Simulation summary

Zr4Zn2In5 in P2/m by HSE06 => cell volume 229.6 Å³, number of formula units Z 1
NaAg5In7 in Imm2 by r2SCAN => cell volume 571.2 Å³, number of formula units Z 2, volume per atom 21.97 Å³
CuSiNS in R3m by PBEsol => cell volume (hexagonal axes) 226.0 Å³, number of atoms in the cell 12
HoCuO3 in P63cm by r2SCAN+U => cell volume 361.2 Å³, number of formula units Z 6
Th2Mg3Bi3 in P63/mcm by r2SCAN+rVV10 => cell volume 468.2 Å³, number of atoms in the cell 16, volume per atom 29.26 Å³
Nb4Pt in C2/m by MACE-MPA-0 (machine-learned potential) => cell volume (10 atoms) 175.7 Å³
InAlGa2As4 in Amm2 by HSE06 => cell volume 388.4 Å³, number of formula units Z 2
ScCuSi in Pnma by r2SCAN => cell volume 186.5 Å³, number of formula units Z 4
beta-BiI by r2SCAN+rVV10 => cell volume 648.0 Å³, number of formula units Z 8
WPd12 in Im-3 by GFN1-xTB (tight binding) => cell volume 423.9 Å³, number of formula units Z 2, volume per atom 16.30 Å³
Sc2MnRu2Sn in P-3m1 by HSE06 => cell volume (6 atoms) 101.2 Å³
Sc3InGaN5 in Imm2 by r2SCAN+rVV10 => cell volume 224.2 Å³, number of formula units Z 2, volume per atom 11.21 Å³
MnGa4 in Im-3m by LDA => cell volume 162.4 Å³, number of atoms in the cell 10, volume per atom 16.24 Å³
TiNiBi in F-43m by r2SCAN+rVV10 => cell volume 220.2 Å³, number of atoms in the cell 12, volume per atom 18.35 Å³
Mn2IBr3 in P-3m1 by r2SCAN+U+rVV10 => cell volume (12 atoms) 347.2 Å³
Ti3Nb in Pmmn by r2SCAN => cell volume (Z = 2) 139.5 Å³
Ti3SeS5 in R3 by r2SCAN+D3(BJ) => cell volume (hexagonal axes) 528.1 Å³, number of formula units Z 3, volume per atom 19.56 Å³
CdZnTe2 in P3m1 by SevenNet-0 (machine-learned potential) => cell volume 525.8 Å³, number of formula units Z 4
MnAlSbS in R3m by PET-OMat-S (machine-learned potential) (remark: not the ground state) => cell volume (hexagonal axes) 310.2 Å³, number of atoms in the cell 12, volume per atom 25.85 Å³
Ba2IrO4 in I4/mmm by LDA => cell volume (Z = 2) 205.1 Å³, volume per atom 14.65 Å³
PbSn2S3 in P-3m1 by N12 => cell volume 148.3 Å³, number of atoms in the cell 6, volume per atom 24.71 Å³
FeIn2 in P4/mmm by r2SCAN => cell volume 62.34 Å³, number of atoms in the cell 3
Ti4NbCu3 in P4/mmm by PBEsol => cell volume 117.9 Å³, number of formula units Z 1
Al4AsPSb2 in Pm by PBEsol => cell volume 202.6 Å³, number of formula units Z 1
CuAu-I GaAlAs2 by HSE06 => cell volume 91.46 Å³, number of atoms in the cell 4
NaBaScCl6 in P-31c by r2SCAN+rVV10 => cell volume 519.1 Å³, number of atoms in the cell 18, volume per atom 28.84 Å³
MnPtS2 in P-3m1 by LDA (remark: not the ground state) => cell volume (Z = 1) 56.65 Å³
LuNbN2 in P63/mmc by PBE => cell volume 94.24 Å³, number of formula units Z 2
HfGe5N4O6 in Cm by r2SCAN+rVV10 => cell volume 354.8 Å³, number of atoms in the cell 32, volume per atom 11.09 Å³
moganite (SiO2) by rigid-ion Morse (force field) (remark: doubtful) => cell volume (Z = 12) 434.7 Å³
MgHg2Zn2Te5 in C222 by r2SCAN => cell volume 1291 Å³, number of formula units Z 4, volume per atom 32.29 Å³
K2AgCoF6 in Fm-3m by MACE-MPA-0 (machine-learned potential) => cell volume (40 atoms) 651.1 Å³